trigonal GeSe (P3m1) by r²SCAN+rVV10 (remark: doubtful: it relaxed to a cell whose proportions differ from the given one's by over 8%) → cell volume V 52.68 Å³, number of atoms in the cell 2
monoclinic Hf4Ta2TlB8Bi (C2/c) by r2SCAN → cell volume V (64 atoms) 861.4 Å³
rhombohedral BaSb2As2O11 (R-3m) by PBEsol → cell volume V (hexagonal axes) 745.1 Å³, number of atoms in the cell 48
tetragonal strontium calcium zirconium oxide SrCaZr2O6 (I-42m) by rigid-ion Morse (force field) → cell volume V 273.9 Å³, number of atoms in the cell 20, volume per atom 13.70 Å³